1. KFeMo2O8 (C2/c): r2SCAN+U K-projected mean phonon frequency 117 1/cm, Fe-projected mean phonon frequency 243 1/cm, Mo-projected mean phonon frequency 299 1/cm, O-projected mean phonon frequency 425 1/cm
2. C12H10Li2O6 (C2/c, no. 15): r2SCAN+rVV10 Li-projected mean phonon frequency 412 1/cm, H-projected mean phonon frequency 1665 1/cm, C-projected mean phonon frequency 889 1/cm, O-projected mean phonon frequency 451 1/cm
3. Ba4Se3S (R-3m, no. 166): r2SCAN+rVV10 Ba-projected mean phonon frequency 88 1/cm, Se-projected mean phonon frequency 111 1/cm, S-projected mean phonon frequency 170 1/cm
4. monoclinic SrCrO4: DFT-r2SCAN Sr-projected mean phonon frequency 122 1/cm, Cr-projected mean phonon frequency 453 1/cm, O-projected mean phonon frequency 434 1/cm
5. K2SrCeSe4 (P2/m, no. 10): r2SCAN+rVV10 K-projected mean phonon frequency 118 1/cm, Sr-projected mean phonon frequency 122 1/cm, Ce-projected mean phonon frequency 123 1/cm, Se-projected mean phonon frequency 120 1/cm
6. olivine Fe2GeS4: DFT-r2SCAN Fe-projected mean phonon frequency 141 1/cm, Ge-projected mean phonon frequency 205 1/cm, S-projected mean phonon frequency 247 1/cm
7. BaRuCl6 (C2/c, no. 15): r2SCAN+rVV10 Ba-projected mean phonon frequency 81 1/cm, Ru-projected mean phonon frequency 192 1/cm, Cl-projected mean phonon frequency 184 1/cm
8. Li2Cu2O(SO4)2 (P42, no. 77): DFT-r2SCAN Li-projected mean phonon frequency 353 1/cm, Cu-projected mean phonon frequency 205 1/cm, S-projected mean phonon frequency 684 1/cm, O-projected mean phonon frequency 506 1/cm
9. K3Bi3HfSe8 (R-3m): r2SCAN+rVV10 K-projected mean phonon frequency 116 1/cm, Bi-projected mean phonon frequency 76 1/cm, Hf-projected mean phonon frequency 96 1/cm, Se-projected mean phonon frequency 128 1/cm
10. LiSr3IrO6 (C2/c): DFT-r2SCAN Li-projected mean phonon frequency 276 1/cm, Sr-projected mean phonon frequency 147 1/cm, Ir-projected mean phonon frequency 195 1/cm, O-projected mean phonon frequency 388 1/cm
11. FeSbO4 (Cmmm, no. 65): r2SCAN+U Fe-projected mean phonon frequency 247 1/cm, Sb-projected mean phonon frequency 237 1/cm, O-projected mean phonon frequency 468 1/cm
12. NiAuF (Pmn21, no. 31): DFT-r2SCAN Ni-projected mean phonon frequency 189 1/cm, Au-projected mean phonon frequency 91 1/cm, F-projected mean phonon frequency 285 1/cm